| compound | symmetry | theory | remark | result |
|---|---|---|---|---|
| Sb5O7I | P2_1/c | DFT-PBE | - | unit cell volume (52 atoms) 1108 Å³; volume per atom 21.30 Å³ |
| Ni5GeAl | P4/mmm | AM05 | - | unit cell volume (7 atoms) 83.43 Å³ |
| ZnCu4Hf | F-43m | HISS | - | unit cell volume (Z = 4) 328.4 Å³ |
| WGeSi | I4mm | DFT-PBE | - | unit cell volume 87.34 Å³; number of atoms in the cell 6 |
| SnGe2SiO8 | Immm | PET-OMAD-S (machine-learned potential) | - | unit cell volume 233.4 Å³; number of atoms in the cell 24 |
| AuHg2CsBr8 | P-1 | r2SCAN+rVV10 | - | unit cell volume (Z = 1) 415.0 Å³ |
| Mn2Mg2S3Se | R3m | DFT-r2SCAN | not the ground state | unit cell volume (hexagonal axes, 24 atoms) 558.9 Å³ |
| Cd2Ba | Fd-3m | MS-PBEl | - | unit cell volume (Z = 8) 740.2 Å³ |
| AuPdMg | Cmcm | DFT-r2SCAN | - | unit cell volume (12 atoms) 196.7 Å³ |
| Sn2Cu3Ag3 | Pm | DFT-PBEsol | - | unit cell volume 128.9 Å³; number of atoms in the cell 8 |
| AgScTeS | I212121 | DFT-PBEsol | - | unit cell volume (16 atoms) 438.3 Å³ |
| SrGaSn | P3m1 | DFT-r2SCAN | - | unit cell volume (3 atoms) 86.49 Å³ |
| Al8Pt3Ti | C222 | PET-OMat-S (machine-learned potential) | - | unit cell volume (24 atoms) 407.9 Å³ |
| Zn4Mg6Se2TeS7 | Pm | DFT-r2SCAN | - | unit cell volume (20 atoms) 458.4 Å³ |
| FeB | Cmcm | MACE-MPA-0 (machine-learned potential) | - | unit cell volume 62.60 Å³; number of formula units Z 4 |
| Sc2CoNbO6 | C2/m | DFT-PBE | - | unit cell volume 244.3 Å³; number of atoms in the cell 20 |
| BiAuSrBa | F-43m | DFT-r2SCAN | - | unit cell volume 545.0 Å³; number of formula units Z 4; volume per atom 34.06 Å³ |
| CoSr2O3F | Fmm2 | r2SCAN+U+rVV10 | - | unit cell volume 376.9 Å³; number of formula units Z 4 |
| B2AsSb | P-4m2 | PET-OMat-S (machine-learned potential) | - | unit cell volume 64.59 Å³; number of atoms in the cell 4 |
| SbF3 (antimony trifluoride) | Ama2 | PET-OMat (a learned potential that was trained on PBE), at its own relaxed structure and not DFT's | - | unit cell volume (Z = 4) 281.6 Å³ |
| SrRb3IO6 | C2/m | DFT-r2SCAN | - | unit cell volume (44 atoms) 843.5 Å³; volume per atom 19.17 Å³ |
| Ca3VO4 | P2/c | DFT-HSE06 | - | unit cell volume 202.7 Å³; number of atoms in the cell 16; volume per atom 12.67 Å³ |
| AlB3O6 (aluminum metaborate) | C2/c | DFT-r2SCAN | - | unit cell volume (80 atoms) 582.4 Å³ |
| NiFeCl4 | C2/m | rev-vdW-DF2 | - | unit cell volume (12 atoms) 240.6 Å³ |
| Si3P4 | P6_3 | PET-OMat-S (machine-learned potential) | - | unit cell volume (14 atoms) 303.4 Å³ |
| AlAuCu4 | C2/m | DFT-r2SCAN | - | unit cell volume (Z = 2) 155.4 Å³; volume per atom 12.95 Å³ |
| Ti2LaLiO6 | Cmcm | DFT-r2SCAN | - | unit cell volume 456.8 Å³; number of formula units Z 4 |
| ScNdOS2 | P4/nmm | MACE-MPA-0 (machine-learned potential) | - | unit cell volume (Z = 2) 199.3 Å³ |
| Cr4Ti4CN3 | I4mm | r2SCAN+rVV10 | - | unit cell volume 248.7 Å³; number of formula units Z 2 |
| MgCa | Pm-3m | BEEF-vdW | - | unit cell volume 63.16 Å³; number of atoms in the cell 2 |
| InAl5NAs5 | P3m1 | r2SCAN+D3(BJ) | - | unit cell volume (Z = 1) 255.5 Å³ |
| CuSn4 | Ccce | DFT-PBEsol | - | unit cell volume 466.8 Å³; number of atoms in the cell 20; volume per atom 23.34 Å³ |